First-principles data

Q: What does r2SCAN+U give for Na3Pu2F8 in Cmmm?
A: The size of the spin moment per plutonium atom with spin-orbit interaction included is 4.66 Bohr magnetons and the total spin magnetic moment with spin-orbit coupling is 10.73 μB per formula unit.

Task: estimate the rMS-RPBEl result for ordered Ta₀.₅Nb₀.₅Au₄Ag in #123 (+0.75% uniaxial strain parallel to [001]).
Answer: DOS within ~0.4 eV of E_F 0.457 states/eV per atom

Q: What does r²SCAN give for perovskite CuSeO₃ (001) in #62 (terminated by O over 2 O)?
A: The surface energy is 0.2 J/m^2.

Q: What does r²SCAN give for Ni₂IrGa in #123?
A: The CIELAB lightness L* is 81, the CIE a* is -3, the CIELAB b* is 0.00 and the CIELAB chroma C* is 3.

Q: What does PET-OMAD-S+D3(BJ) (machine-learned potential) give for Sn₃S₅Se in #157 (-1.5% biaxial strain parallel to (0001)) (remark: without LO-TO splitting)?
A: The highest phonon wavenumber at q = 0 (without LO–TO splitting) is 337 cm⁻¹.

Task: estimate the r²SCAN result for Ta₅Ru₆Zn in #65.
Answer: ε_2^inter(0.5 eV) 52, ε_2^inter(0.75 eV) 37, ε_2^inter(1 eV) 29, ε_2^inter(1.25 eV) 23, ε_2^inter(1.5 eV) 22 and ε_2^inter(2 eV) 22

Q: What does r2SCAN + spin-orbit coupling give for NiRuRhPt in #119?
A: The orbital magnetic moment of ruthenium with spins along the b axis is 0.003 Bohr magnetons.

Q: What does r2SCAN+rVV10 give for Pm-3m ErMg(110) on F-43m BP(110)?
A: The smallest cross-interface atomic separation is 2.35 Å and the interfacial dipole energy is -1.63 eV.

Task: estimate the GGA-PBEsol result for MgTl2HfTe4 in P4/nbm.
Answer: mean atomic volume 31 Å³/atom

Q: What does r2SCAN+rVV10 give for Ag₂MnGeTe₄ in #31?
A: The net spin moment is 0.0 μB/atom.

Q: What does HSE give for ReH₂Br₆ in #14?
A: The calculated direct band gap is 2.43 eV.

Q: What does r²SCAN give for V₄W₅ in #12?
A: The unscreened free-electron (Drude) plasma energy is 5.96 eV, the smallest principal Drude plasma energy ħω_p is 5.58 eV, the plasmonic quality factor −ε_1/ε_2 at 633 nm is 0.06, the α_s (opaque sample) is 35 %, the fraction of daylight transmitted by a 10-nm-thick film is 18 % and the hyperbolic window width is 0.00 eV.